DFT results

Q: What does PBEsol give for monoclinic Cr1 In1 Te4 (P2/m)?
A: The unit cell volume is 163.7 Å³ and the number of formula units Z is 1.

Q: What does CHGNet 0.3.0 (machine-learned potential) give for diamond cubic silicon?
A: The cell volume V (8 atoms) is 162.9 Å³.

Task: estimate the r2SCAN result for half-Heusler MnNiSb.
Answer: volume of the unit cell (12 atoms) 204.4 Å³

Q: What does r2SCAN give for orthorhombic Cu1 Ir1 Zn2 (Pmmn)?
A: The cell volume (Z = 2) is 104.8 Å³ and the volume per atom is 13.10 Å³.

Q: What does r2SCAN give for KHI2 (P63/mmc)?
A: The cell volume V is 367.8 Å³ and the number of formula units Z is 2.

Task: estimate the HSE06 result for monoclinic Ag8 Be5 Ge4 Li2 S20 Si1 (C2).
Answer: cell volume V 1558 Å³ and number of formula units Z 2

Task: estimate the PET-OMat-S (machine-learned potential) result for CaRhBi2 (P4/nmm).
Answer: unit-cell volume (8 atoms) 210.9 Å³ and volume per atom 26.36 Å³

Task: estimate the r2SCAN result for tetragonal Al2 Ca1 Pt2 (P4/nmm).
Answer: cell volume 184.7 Å³ and number of atoms in the cell 10

Q: What does PET-OMAD-S (machine-learned potential) give for tetragonal Al2 Ca1 Te4 (P-42m)?
A: The conventional cell volume (7 atoms) is 250.0 Å³ and the volume per atom is 35.72 Å³.

Q: What does r2SCAN give for monoclinic N4 Ti1 Zr5 (Cm)?
A: The unit cell volume is 281.2 Å³ and the number of formula units Z is 2.

Q: What does PBEsol give for rhombohedral Al2 Fe1 Mn1 Pt4 (R-3m)?
A: The unit cell volume (hexagonal axes, Z = 3) is 340.4 Å³.

Q: What does r2SCAN give for Gd3FeO6 (Cmc21)?
A: The conventional cell volume (40 atoms) is 554.8 Å³.

Task: estimate the PBEsol result for cubic In1 Ni1 Sn1 (F-43m).
Answer: unit cell volume 231.4 Å³, number of formula units Z 4 and volume per atom 19.28 Å³

Task: estimate the PBEsol+SOC result for hexagonal Pd2 Sb1 Sc1 (P63/mmc).
Answer: cell volume 145.4 Å³ and number of formula units Z 2

Task: estimate the r²SCAN+rVV10 result for rhombohedral Ag3 Na2 P2 Rb1 (R-3m).
Answer: cell volume (hexagonal axes) 557.5 Å³ and number of formula units Z 3

Task: estimate the r2SCAN result for cubic Al1 Ni1 Ti1 W1 (F-43m).
Answer: cell volume V 226.4 Å³ and number of formula units Z 4